When Ba2CuAuO4 in P4/mmm, #123 is calculated with r2SCAN, the energy above hull is 34 meV/atom, the cohesive energy is 4.60 eV/atom, the states at Fermi level is 0.50 per eV per atom, the unenhanced Sommerfeld coefficient is 9.36 mJ/(mol K²), the density is 7.38 g/cm³ and the formation energy with spin-orbit coupling is -1.758 eV/atom.
When Ag9In4 with 6/16 of the In sublattice occupied by Al is calculated with r2SCAN, the volume change on forming from the elements is -4.51 %, the heat of formation is -0.0514 eV/atom and the energy above competing phases is -0.010 eV/atom.
When SrPt2Sn2 in P4/nmm, #129 is calculated with r2SCAN, the energy above hull is 11 meV/atom, the cohesive energy is 4.79 eV/atom, the states at Fermi level is 0.41 per eV per atom, the unenhanced Sommerfeld coefficient is 4.90 mJ/(mol K²), the density is 10.25 g/cm³ and the formation energy with spin-orbit coupling is -0.820 eV/atom.
We ran r2SCAN on La3Ni6Zn2 in Im-3m, #229 and found that its energy above hull is 26 meV/atom, its cohesive energy is 4.19 eV/atom, its states at Fermi level is 0.57 per eV per atom, its unenhanced Sommerfeld coefficient is 14.9 mJ/(mol K²) and its density is 7.97 g/cm³.